{"compound": "Fe₂IrAl", "space_group": "F4̄3m, cubic", "system": "193Ir Mössbauer spectrum", "method": "DFT (r2SCAN)", "Ir Mössbauer shift δ (w.r.t. Ir metal) [mm/s]": 0.53, "quadrupole splitting ΔEQ of Ir [mm/s]": 0.00}